Calculated properties

| Compound | Symmetry | Case | Functional | Lowest optical phonon at the zone centre (negative if imaginary) [cm⁻¹] |
|---|---|---|---|---|
| Pb3MgSe2Te2 | R3m | - | DFT (r2SCAN) | 35.55 |
| Li2Nb2Se3S | P3m1 | +3% uniaxial strain along [11-20] | DFT (r2SCAN) | 46.38 |